With r²SCAN+rVV10, we obtain for monolayer WSi2N4 on Pt(111) a work of separation without relaxation of 0.554 J/m2, an interfacial spacing of 3.11 angstrom, a contact work function of 5.82 eV and a vacuum-level shift ΔE_vac upon sheet adsorption of -0.951 eV.
Calculations on a SrGa4O7 (100)/CrN (100) stack with r²SCAN+rVV10 yield a W_sep of 2.33 J/m2, a minimum distance across the interface d_min of 2.00 angstrom and an interface dipole Δ of 0.21 eV.